## Tm2Cu2In (space group P4/mbm)
r2SCAN results
superconducting gap Δ neglecting 4f magnetic moments: 0.20 meV
pairing gap spread in the absence of 4f magnetic moments: 48 %
London penetration depth in the absence of 4f moments: 59 nm
coherence length in the absence of 4f local moments: 270 nm
Sommerfeld constant γ including the electron-phonon factor (1 + λ): 15 mJ/(K² mol of formula units)
density of states at the Fermi level for both spins: 0.82 per eV per atom

## CaBe2Ge2-type NdNi₂As₂
r2SCAN results
superconducting gap Δ neglecting 4f magnetic moments: 0.12 meV
pairing gap spread in the absence of 4f magnetic moments: 150 %
London penetration depth in the absence of 4f moments: 61 nm
coherence length in the absence of 4f local moments: 630 nm
Sommerfeld constant γ including the electron-phonon factor (1 + λ): 5.9 mJ/(K² mol of formula units)
density of states at the Fermi level for both spins: 0.33 per eV per atom